First-principles data

When monoclinic Na2TlInI4 (P2/m) is calculated with revM06, the computed energy gap is 4.3 eV.

When β-NiMn (+4.5% uniaxial strain along [001], other dimensions held) is calculated with HSE06, the computed energy gap is 0.0 eV. Experiment gives unstrained NiMn (L1_0, P4/mmm) a band gap of 0 eV (a metal, no gap).

We ran PBEsol on Ag4Zn2Si2SeSTe6 (P1) (on the lattice of Ag4Cd2Si2SeSTe6) (remark: doubtful: the gap is so narrow that the bands may be crossed or inverted) and found that its computed energy gap is 0.1 eV.

When monoclinic RbTlTeSe4 (Cm) is calculated with HSE06, the computed energy gap is 1.3 eV.

We ran HSE06 on BaSr2Sn3O9 (C2) and found that its computed energy gap is 3.2 eV.

When monoclinic ordered Tl3Te1.5S0.5 (C2/m) is calculated with HSE06, the computed energy gap is 0.0 eV.

When monoclinic lanthanum diphosphide (LaP2) (Cc) is calculated with HSE06, the computed energy gap is 1.0 eV.

When orthorhombic FrZnAmSe3 (Cmcm) is calculated with HSE06, the computed energy gap is 1.1 eV.

When tetragonal TiTaWAl (110) (P4mm) (9.2 Å film) is calculated with LDA, the computed energy gap is 0.0 eV.

We ran HISS on monoclinic LaYAg2Te4 (P21) and found that its computed energy gap is 1.6 eV.

When orthorhombic Co3Ir (Pmmm) is calculated with HSE06, the computed energy gap is 0.0 eV.

We ran r2SCAN on Sc2GeO5 (C2/c) and found that its computed energy gap is 5.0 eV.